Calculated properties

Compound, Symmetry, Method, Result
Ba2Cu2PaS5, C2/m, r²SCAN, "band centre from the valence band top (filled shells, Pa 5f) -2.08 eV; electrons per atom (filled shells, S 3p) 4.9; band centre from the valence band top (filled shells, S 3p) -4.31 eV"
CuZr2Se4, Fd-3m, r²SCAN, mean Bader basin volume (Cu) 15.2 Å³; mean Bader basin volume (Zr) 14.0 Å³; mean Bader basin volume (Se) 29.7 Å³
Ba9Zr8SnO27, P-31m, HSE06, computed band gap with spin-orbit coupling 4.87 eV
Er2Ni2Ga, Immm, r²SCAN, mean Bader charge (Er) 1.42 e; mean Bader charge (Ni) -1.05 e; mean Bader charge (Ga) -0.73 e